First-principles data

GGA-PBE predicts that hexagonal K3Sb has a cell volume V of 350.3 Å³, a number of atoms in the cell of 8 and a volume per atom of 43.79 Å³.
r2SCAN+rVV10 predicts that AlV2O5 (space group Cmcm) has a cell volume V (Z = 4) of 334.7 Å³.
PET-OMAD-S (machine-learned potential) gives Sn3Ge3SeS3Te2 (space group Cm, #8) a cell volume V (24 atoms) of 588.8 Å³.
HSEsol predicts that HgNi3SbO8 (space group R-3m, #166) has a cell volume V (hexagonal axes, 39 atoms) of 539.8 Å³.
r²SCAN gives PmPd7H2 (space group Fm-3m, #225) a cell volume V (Z = 4) of 541.2 Å³.
GGA-PBEsol gives HfZrO4 (space group P-4m2, #115) a cell volume V of 65.66 Å³ and a number of atoms in the cell of 6.
PET-MAD-S 1.6 (machine-learned potential) predicts that Zr2Rh2BiSb (space group R3m) has a cell volume V (hexagonal axes, 18 atoms) of 384.0 Å³.
LDA gives La4PTe3 (space group Pm-3m) a cell volume V (8 atoms) of 244.5 Å³.
r²SCAN gives LiMn2AgAs2 (space group P4/nmm) a cell volume V of 224.6 Å³ and a number of atoms in the cell of 12.
r²SCAN predicts that Na3U3TaN8 (space group R-3m) has a cell volume V (hexagonal axes) of 678.6 Å³ and a number of formula units Z of 3.
vdW-DF-cx predicts that antiperovskite Ca3NBi has a cell volume V of 114.7 Å³ and a number of formula units Z of 1.
r²SCAN gives Ti6InGa (space group P-6m2, #187) a cell volume V of 136.8 Å³ and a number of atoms in the cell of 8.
HSE12s gives Ba4InGa5Si2 (space group Imm2, #44) a cell volume V (24 atoms) of 698.3 Å³.
GGA-PBEsol gives ZnSnS2 (space group Pm) a cell volume V (Z = 1) of 91.23 Å³ and a volume per atom of 22.81 Å³.
r2SCAN+U predicts that Mn2PdF6 (space group P-31m) has a cell volume V (9 atoms) of 118.1 Å³.
r2SCAN+rVV10 gives BaMgSbAs (space group I4/mmm, #139) a cell volume V of 463.8 Å³, a number of formula units Z of 4 and a volume per atom of 28.99 Å³.
PET-OMAD-S (machine-learned potential) gives Mo8CuAg (space group P-1) a cell volume V of 151.7 Å³ and a number of atoms in the cell of 10.
SevenNet-0 (machine-learned potential) gives W8CoPtSi2 (space group P422, #89) a cell volume V (12 atoms) of 178.8 Å³.
SevenNet-l3i5 (machine-learned potential) predicts that CoZnO2 (space group P3m1) has a cell volume V of 147.6 Å³ and a number of atoms in the cell of 12.
r²SCAN predicts that LiAlF4 (space group C2/c, #15) has a cell volume V (Z = 4) of 268.1 Å³.
r²SCAN predicts that TlAlF4 (space group I4/mcm) has a cell volume V of 329.3 Å³ and a number of atoms in the cell of 24.
r2SCAN+rVV10 gives TlMgMnTe3 (space group P21/m, #11) a cell volume V (12 atoms) of 367.2 Å³ and a volume per atom of 30.60 Å³.
r²SCAN predicts that Hf2Zr2NbC4N (space group P63/mmc) has a cell volume V of 245.0 Å³, a number of formula units Z of 2 and a volume per atom of 12.25 Å³.
GGA-PBEsol predicts that Hf2VN3 (space group Immm, #71) has a cell volume V of 127.4 Å³ and a number of atoms in the cell of 12.